DFT results

formula & space group & system & method & remark & result \\
\hline
Rb2CrBr4 & P21/c & - & r²SCAN+rVV10 & - & net spin moment 0.0 μ_B/atom \\
FNi2O4P & I41/amd, No. 141 & - & r²SCAN+U & - & highest magnetic moment on any atom 1.73 μ_B; volume magnetization μ_0M 0.00 T; lowest energy among non-FM spin configurations, referenced to FM -10.1 meV per magnetic atom \\
Li2O & Fm-3m, No. 225 & (001) plane strained biaxially by +2% & mBJ & - & harmonic mean of the directional hole effective masses 1.742 mₑ \\
GeSc3Y & I4/mmm, No. 139 & - & r2SCAN meta-GGA & - & net spin moment 0.1 μ_B/atom \\
ScIrSn4 & I4/mcm & - & r2SCAN meta-GGA & - & net spin moment 0.0 μ_B/atom \\
HgIO3 & P-1, No. 2 & - & r²SCAN+rVV10 & - & highest Γ-point phonon frequency without LO–TO splitting 807 cm^-1; Raman shift of the strongest line from 120 to 400 cm⁻¹ 291 cm^-1; scattering efficiency S of the strongest band at Raman shifts from 120 to 400 cm⁻¹ 197.3 10⁻⁹ per cm and steradian; total Raman efficiency S_tot in the 120–400 cm⁻¹ window without LO lines 905.5 10⁻⁹ per cm and steradian; integrated intensity of the strongest Raman peak between 120 and 400 cm⁻¹ relative to the whole spectrum 4 % \\
AlInN2 & R3m, No. 160 & - & DFT (PBE) & - & volume 13 Å³/atom \\
T2-MgAl2C2 & P-3m1 & +0.8% biaxial strain in the (11-20) plane & DFT (PBEsol) & - & v_L (polycrystal) 9.253 km s⁻¹; shear sound speed (polycrystalline) 5.542 km s⁻¹; Debye temperature from elastic wave velocities 808.1 K \\
Br2CZr2 MXene & - & - & r2SCAN meta-GGA & - & energy width ΔE of the transparent range above the lowest plasmon resonance 0.00 eV; photon-energy span of the hyperbolic band 0.84 eV; CIELAB chroma C*_ab 9; lightness index L* 58; red–green coordinate a* 9; b* 4 \\
NaBa4B3N6 & Im-3m & - & HSE06 hybrid DFT & - & calculated E_gap 3.2 eV \\
Al2Ir4PtZr & P4/mmm, No. 123 & (100) slab & r2SCAN meta-GGA & - & E_surf 2.6 J m⁻² \\
C3OZr4 & Pm-3m, No. 221 & - & DFT (PBEsol) & - & ρ_ph(300 K) along the most conductive axis 18.96 micro-ohm cm; maximum-to-minimum directional resistivity ratio 1.00; electron-phonon resistivity at 77 K in the Ziman approximation 1.51 micro-ohm cm; phonon-limited temperature coefficient of resistivity α (300 K) 0.462 % per K; Drude scattering time τ at 300 K 9.8 fs; DFT-PBEsol intraband plasma frequency 5.13 eV \\
F5Zn2 & Immm, No. 71 & - & r²SCAN+rVV10 & the magnetic order is undecided & net spin moment 0.1 μ_B/atom \\
HfO8Sn3 & Cmmm, No. 65 & - & SCAN & - & m_e* 0.22 mₑ \\
perovskite O3ScV & - & - & DFT (PBE) & - & calculated density 4.62 g/cm³; energy above the lowest-energy combination of other phases 68 meV atom⁻¹; cohesion energy 6.62 eV atom⁻¹; Fermi-level density of states 0.46 per eV per atom \\
FeP2Th2 & P63/mmc, No. 194 & - & r²SCAN+rVV10 & the magnetic order is undecided & net spin moment 0.3 μ_B/atom \\